crystal  symmetry  method  remark  heat of formation [eV per atom]
Rb3AcF7  Cm  DFT-r2SCAN  -  -3.17
UCo2Ga  P63/mmc  DFT-r2SCAN  -  -0.18
Sc2RuIrGa4  Amm2  DFT-r2SCAN  -  -0.67
SnHfO3  R3m  DFT-r2SCAN  -  -2.70
ThNiAl  P-62m  DFT-r2SCAN  -  -0.60
Ti2CAs  P63/mmc  DFT-HSE06  -  -1.04
YbFe2O4  R-3m  PBE+D3  D3 may have made this false  -1.87
BaNiGe2  R-3m  DFT-HSE06  doubtful: it includes the strain energy of another functional's geometry  -0.52
VMnFe  P3m1  DFT-r2SCAN  -  -0.12
MoNi2Ir  Pnma  DFT-r2SCAN  -  -0.17
CoFe3Te4  P2/m  DFT-r2SCAN  -  0.03
FeZn7  Fm-3m  DFT-r2SCAN  -  0.01